Calculated properties

Compound, Symmetry, Method, Volume [Å³/atom]
rhombohedral ordered Cd₀.₄Hg₀.₆Se, R3m, MS-B86bl, 29.8
orthorhombic Nb₃NiRu₂, Cmmm, r2SCAN meta-GGA, 15.3
half-Heusler TiPtGe, -, DFT (PBEsol), 17.3
monoclinic Y₈CuAg₂, Cm, r2SCAN meta-GGA, 28.4